Simulation summary

Q: What does r2SCAN+U give for triclinic Fe₂O(SO₄)₂·6H₂O (space group No. 2)?
A: The rigidity modulus is 8 GPa and the tensile modulus is 21 GPa.

Q: What does r2SCAN+U give for orthorhombic CuMn₂O₄ (copper manganite) (space group No. 74)?
A: The rigidity modulus is 58.7 GPa, the tensile modulus is 157 GPa, the ν is 0.34, the ρ_calc is 5.37 g cm⁻³, the bulk modulus is 164 GPa and the universal elastic anisotropy index is 0.67.
When CuMn2O4 (Fd-3m) is measured, the density is 5270 kg/m³ and the bulk modulus is 198 GPa.